Computed values

Q: What does DFT-r2SCAN give for the (11-2) surface of β-RuP4 (P-1) (ending in P over P, 2 P, P, P and 3 Ru)?
A: The calculated E<sub>g</sub>,surf is 0.00 eV.

Q: What does DFT-r2SCAN give for the (100) surface plane of orthorhombic V<sub>2</sub>CuSrO<sub>7</sub> (Pnma, orthorhombic) (Sr termination above 2 O)?
A: The calculated E<sub>g</sub>,surf is 1.41 eV.